With r2SCAN+U+rVV10, we obtain for Ti2IBrCl2 (Pmn21) an absolute local spin moment on Ti including SOC of 1.55 μB.
Calculations on La5Pd2Sn (I4/mcm) with r2SCAN meta-GGA yield a DOS at E_F of 0.91 per eV per atom.
With r2SCAN meta-GGA, we obtain for BiAlCrO6 (P42nm) (at a temperature of 600 K) a 50% thermal conductivity accumulation frequency at 100 nm grain size of 90 cm^-1 and a 90% thermal conductivity accumulation frequency at 100 nm grain size of 304 cm^-1.
With r2SCAN+rVV10, we obtain for Sr2YGeSe5 (Cmc21) a principal component of the electric field gradient at the yttrium site of 3.43 ×10²¹ V/m², an asymmetry parameter of the electric field gradient at Y of 0.74, a principal component of the electric field gradient at the germanium site of -8.17 ×10²¹ V/m², an asymmetry parameter of the electric field gradient at Ge of 0.82, an abs(C_Q) for Ge of 38.7 MHz and a highest nuclear quadrupole resonance frequency of germanium of 6.09 MHz.